First-principles data

r2SCAN meta-GGA predicts that orthorhombic Li2O6RuTe (No. 34) has a magnitude of the spin contribution to the ruthenium magnetic moment in the presence of SOC of 1.13 Bohr magnetons and a total spin magnetic moment with spin-orbit coupling of 1.99 μB per formula unit. r2SCAN meta-GGA gives monoclinic Au2CoSc8 (No. 12) a magnitude of the spin contribution to the cobalt magnetic moment in the presence of SOC of 1.25 Bohr magnetons and a total spin magnetic moment with spin-orbit coupling of 0.98 μB per formula unit. r2SCAN meta-GGA predicts that monoclinic Ce3IS8Si2 (No. 15) has a magnitude of the spin contribution to the cerium magnetic moment in the presence of SOC of 0.98 Bohr magnetons and a total spin magnetic moment with spin-orbit coupling of 1.98 μB per formula unit. r²SCAN+U+rVV10 predicts that monoclinic CrF6Hg3O2 (No. 12) has a magnitude of the spin contribution to the chromium magnetic moment in the presence of SOC of 1.64 Bohr magnetons.